First-principles data

Q: What does WC give for VGaF₆ [P1̄] (remark: another spin order may be lower)?
A: The total magnetic moment is 2.0 μB/formula unit.

Task: estimate the HSE06 result for MnCdZn₂ [I4/mmm].
Answer: total magnetic moment 0.00 μB per formula unit

Q: What does PBEsol give for Ni₃Co₄ [I4/mmm]?
A: The total magnetic moment is 8.33 μB per formula unit.

Task: estimate the r²SCAN result for SrSc2O4 [Fd-3m].
Answer: total magnetic moment per formula unit 0.00 μB

Task: estimate the r2SCAN+D4 result for C5H3NCl4 [Cm].
Answer: magnetic moment per formula unit 0.00 μB

Task: estimate the r²SCAN result for Ga2SiS5 [C2221].
Answer: total spin moment per formula unit 0.00 μB

Task: estimate the r²SCAN result for HfSn₃F₁₂ [P1̄].
Answer: net moment per formula unit 0.00 μB

Q: What does r2SCAN+rVV10 give for In5Bi2 [C2/m]?
A: The net moment per formula unit is 0.00 μB.

Q: What does HSE06 give for Sr₂LuTaO₆ [R3̄]?
A: The total magnetic moment is 0.00 μB per formula unit.

Task: estimate the r2SCAN+rVV10 result for aluminium nitride (AlN) [Fm3̄m].
Answer: total magnetic moment 0.00 μB per formula unit

Q: What does r2SCAN+rVV10 give for K₄O(SO₄) [P2₁/m]?
A: The net moment is 0.00 μB/formula unit.

Q: What does r²SCAN give for Ba₂YPaO₆ [P2₁/c]?
A: The net magnetic moment is 0.00 μB per formula unit.

Task: estimate the r²SCAN result for Sc₄Pt₃Sb₄ [P4̄m2].
Answer: total spin moment 0.00 μB per formula unit

Q: What does HSE06 give for MnFe₃Ni₁₂ [P4/mmm] (remark: another spin order may be lower)?
A: The net magnetic moment is 23.61 μB per formula unit.

Task: estimate the r²SCAN result for ScMgB [P3̄m1].
Answer: total spin moment 0.00 μB per formula unit

Q: What does r2SCAN+U give for LaBi₇Fe₆(BO₃)₁₄ [R3̄]?
A: The total spin moment per formula unit is 0.00 μB.

Q: What does LDA give for tolbachite (cupric chloride)?
A: The magnetic moment is 0.00 μB per formula unit.

Task: estimate the r2SCAN+rVV10 result for Cu2AlPSe4 [I-4].
Answer: total magnetic moment 0.00 μB per formula unit

Task: estimate the PBE result for TbCr₂Si₂ [I4/mmm] (remark: 4f moments left out).
Answer: magnetic moment per formula unit 0.00 μB

Task: estimate the r2SCAN+rVV10 result for Y₈CS₃ [R3̄m].
Answer: magnetic moment per formula unit 0.00 μB

Q: What does r²SCAN give for Cs₂Ti(TeO₃)₃ [P6₃/m]?
A: The net moment per formula unit is 0.00 μB.

Task: estimate the HSE06 result for SrIn₂As₂ [P6₃/mmc].
Answer: magnetic moment 0.00 μB/formula unit

Task: estimate the SCAN result for Ba₃FeN₃ [P6₃/m].
Answer: total magnetic moment 0.00 μB per formula unit

Q: What does r²SCAN give for B2 cobalt monosilicide?
A: The magnetic moment per formula unit is 0.93 μB.